Within r²SCAN, HgO in Pm-3m is found to have a cell volume of 26.44 Å³ and a number of formula units Z of 1.
Within r²SCAN-L, BaInGa3 in I-4m2 is found to have a cell volume V (Z = 2) of 244.4 Å³ and a volume per atom of 24.45 Å³.
BiPuTe in I4/mmm, tetragonal was studied in r²SCAN+rVV10, where its cell volume V (12 atoms) equals 365.6 Å³ and its volume per atom equals 30.47 Å³.
Within PBEsol, In3Rh4Sc in Pmmm, orthorhombic is found to have a volume of the unit cell (8 atoms) of 129.5 Å³.
Within PET-OMat-S (machine-learned potential), AgCaZn2 in R-3m, rhombohedral is found to have a unit cell volume (hexagonal axes, 12 atoms) of 261.7 Å³.
ordered Zn0.5Cd0.5SnSCl2 in C2/m, monoclinic was studied in rev-vdW-DF2, where its cell volume V equals 471.6 Å³ and its number of atoms in the cell equals 20.
Within r²SCAN, GeTa in F-43m, cubic is found to have a volume of the conventional unit cell of 196.4 Å³ and a number of atoms in the cell of 8.
Within PBE+D3(BJ), ordered W0.5Mo0.5Se1.5Te0.5 in P3m1, trigonal is found to have a cell volume (6 atoms) of 124.9 Å³.
Within revPBE, TmAu3 in Pmmn is found to have a cell volume of 160.9 Å³ and a number of atoms in the cell of 8.
F9O3V4 in C2, monoclinic was studied in r²SCAN+U, where its unit-cell volume equals 397.8 Å³, its number of formula units Z equals 2 and its volume per atom equals 12.43 Å³.
Within LDA, Ag2CdS4Sn in I-42m, tetragonal is found to have a cell volume of 369.8 Å³ and a number of formula units Z of 2.
Within SevenNet-l3i5 (machine-learned potential), ordered Mg0.2Zn0.8O in I-4, tetragonal is found to have a volume of the unit cell (20 atoms) of 247.2 Å³ and a volume per atom of 12.36 Å³.
Mn3OsTh2 in P6_3/mmc, hexagonal was studied in r²SCAN, where its volume of the conventional unit cell equals 232.7 Å³, its number of atoms in the cell equals 12 and its volume per atom equals 19.39 Å³.
AsNO in Cc was studied in HSE06, where its volume of the conventional unit cell equals 182.7 Å³ and its number of atoms in the cell equals 12.
Au5Pt in Cmmm, orthorhombic was studied in r²SCAN+SOC, where its unit cell volume equals 203.6 Å³ and its number of formula units Z equals 2.
Ag2Se in Cmce was studied in MACE-MPA-0 (machine-learned potential), where its unit-cell volume equals 256.5 Å³, its number of formula units Z equals 4 and its volume per atom equals 21.37 Å³.
Ba2O9SrTi3 in Cmmm, orthorhombic was studied in PET-MAD-S 1.6 (machine-learned potential), where its unit cell volume (30 atoms) equals 374.1 Å³.
ordered In0.25Ga0.75N in Amm2, orthorhombic was studied in PBEsol, where its cell volume V (16 atoms) equals 197.6 Å³.
I3KO13V2 in Ima2, orthorhombic was studied in r²SCAN0, where its cell volume (76 atoms) equals 1136 Å³ and its volume per atom equals 14.95 Å³.
Within r²SCAN+rVV10, SeTe in P2, monoclinic is found to have a cell volume V of 185.2 Å³ and a number of formula units Z of 3.
Within r²SCAN+rVV10, HgPb4S5 in Amm2, orthorhombic is found to have a conventional cell volume of 1051 Å³ and a number of atoms in the cell of 40.
Within r²SCAN, Co2PbSnTa2W2 in Cmcm, orthorhombic is found to have a unit-cell volume of 601.9 Å³, a number of atoms in the cell of 32 and a volume per atom of 18.81 Å³.
GaAlPSb in P3m1 was studied in PBEsol, where its unit cell volume (4 atoms) equals 98.06 Å³ and its volume per atom equals 24.52 Å³.
KAsF6 (potassium hexafluoroarsenate) in C2/m, monoclinic was studied in HSE06, where its unit cell volume equals 260.2 Å³ and its number of formula units Z equals 2.